Simulation summary

According to PBEsol, InAl3P4 (Pmm2) has a cell volume of 172.5 Å³ and a number of atoms in the cell of 8. According to r2SCAN, ScTiPd6 (P4/mmm) has a cell volume (Z = 1) of 122.1 Å³. According to r2SCAN, Pd2PtAu (#166) has a cell volume (hexagonal axes) of 187.7 Å³ and a number of atoms in the cell of 12. At the HSE06 level, ZrCuAl (P-6m2) shows a cell volume of 101.5 Å³ and a number of atoms in the cell of 6. According to HSE06, alpha-eucryptite (LiAlSiO4) (R3) has a cell volume (hexagonal axes) of 1419 Å³, a number of formula units Z of 18 and a volume per atom of 11.26 Å³. According to PBE, CoPtSi4 (#166) has a cell volume (hexagonal axes) of 261.1 Å³ and a number of formula units Z of 3. According to PBEsol, CoGa2Al6 (Immm) has a cell volume (18 atoms) of 304.6 Å³. According to r2SCAN+rVV10, Al3SbTe3 (#4) has a cell volume (28 atoms) of 871.4 Å³.